Computed values

| compound | symmetry | theory | result |
|---|---|---|---|
| Ra<sub>2</sub>SrPoO<sub>6</sub> | R-3 | r2SCAN | electrons per atom (filled shells, Po 6p) 1.3; band centre from the valence band top (filled shells, Po 6p) -3.92 eV; electrons per atom (filled shells, O 2p) 5.2; band centre from the valence band top (filled shells, O 2p) -1.29 eV |
| La<sub>6</sub>NiSn<sub>2</sub> | Fm-3m | r2SCAN | electrons per atom (filled shells, Sn 5s) 1.4; band centre from the Fermi level (filled shells, Sn 5s) -7.03 eV; electrons per atom (filled shells, Sn 5p) 3.0; band centre from the Fermi level (filled shells, Sn 5p) -1.77 eV |
| Cs<sub>2</sub>RbGe<sub>2</sub>Br<sub>7</sub> | C2/m | r2SCAN+rVV10 | electrons per atom (filled shells, Cs 5p) 6.0; band centre from the valence band top (filled shells, Cs 5p) -8.46 eV; electrons per atom (filled shells, Rb 4p) 6.0; band centre from the valence band top (filled shells, Rb 4p) -11.20 eV; electrons per atom (filled shells, Ge 4s) 1.9; band centre from the valence band top (filled shells, Ge 4s) -7.00 eV |
| Ba2CuAsP | Pmmn | r2SCAN+rVV10 | electrons per atom (filled shells, As 4p) 4.6; band centre from the Fermi level (filled shells, As 4p) -1.45 eV; electrons per atom (filled shells, P 3p) 4.7; band centre from the Fermi level (filled shells, P 3p) -1.85 eV |
| calcium ferrite | Pmmn | r2SCAN+U | electrons per atom (filled shells, Fe 3d) 5.7; band centre from the valence band top (filled shells, Fe 3d) -6.03 eV; electrons per atom (filled shells, O 2p) 5.2; band centre from the valence band top (filled shells, O 2p) -2.95 eV |
| Mg<sub>2</sub>Ru<sub>5</sub>SiB<sub>2</sub> | P4/mbm | r2SCAN | electrons per atom (filled shells, Ru 4d) 7.5; band centre from the Fermi level (filled shells, Ru 4d) -2.53 eV; electrons per atom (filled shells, Si 3p) 2.7; band centre from the Fermi level (filled shells, Si 3p) -4.22 eV; electrons per atom (filled shells, B 2p) 2.5; band centre from the Fermi level (filled shells, B 2p) -4.18 eV |
| LuNi<sub>4</sub>Cd | F-43m | r2SCAN | electrons per atom (filled shells, Lu 5d) 2.7; band centre from the Fermi level (filled shells, Lu 5d) -2.75 eV; electrons per atom (filled shells, Lu 4f) 14; band centre from the Fermi level (filled shells, Lu 4f) -4.34 eV; electrons per atom (filled shells, Ni 3d) 8.9; band centre from the Fermi level (filled shells, Ni 3d) -1.78 eV |
| Nb8Co2RhSb4 | I-42m | r2SCAN | electrons per atom (filled shells, Nb 4d) 4.4; band centre from the Fermi level (filled shells, Nb 4d) -2.27 eV; electrons per atom (filled shells, Co 3d) 7.7; band centre from the Fermi level (filled shells, Co 3d) -2.44 eV; electrons per atom (filled shells, Rh 4d) 8.5; band centre from the Fermi level (filled shells, Rh 4d) -2.56 eV |
| BaY<sub>2</sub>Ge<sub>3</sub>O<sub>10</sub> | P2<sub>1</sub>/m | r2SCAN | electrons per atom (filled shells, Ge 4p) 1.0; band centre from the valence band top (filled shells, Ge 4p) -3.58 eV; electrons per atom (filled shells, O 2p) 5.0; band centre from the valence band top (filled shells, O 2p) -1.87 eV |
| Ag<sub>4</sub>BiF<sub>7</sub> | C2/m | r2SCAN+rVV10 | electrons per atom (filled shells, F 2p) 5.7; band centre from the valence band top (filled shells, F 2p) -4.04 eV |
| Sr2MgPd4In3 | P-4m2 | r2SCAN | electrons per atom (filled shells, Pd 4d) 9.5; band centre from the Fermi level (filled shells, Pd 4d) -3.04 eV; electrons per atom (filled shells, In 5s) 1.4; band centre from the Fermi level (filled shells, In 5s) -5.73 eV; electrons per atom (filled shells, In 5p) 2.4; band centre from the Fermi level (filled shells, In 5p) -2.39 eV |
| ScPTe | Pnma | r2SCAN | electrons per atom (filled shells, Te 5p) 4.5; band centre from the Fermi level (filled shells, Te 5p) -3.20 eV |